Simulation summary

We ran DFT (r2SCAN) on TaW2 (Fmmm) and found that its cell volume (Z = 4) is 197.6 Å³.
We ran DFT (r2SCAN) on Y3Mn5Fe (Imma) and found that its unit cell volume is 705.2 Å³, its number of formula units Z is 4 and its volume per atom is 19.59 Å³.